According to DFT-HSE06, monoclinic Y(TeO<sub>3</sub>)F (No. 11) has a theoretical least direct gap of 4.61 eV, a theoretical band gap with spin-orbit coupling of 4.53 eV and a theoretical least direct gap with spin-orbit coupling of 4.60 eV.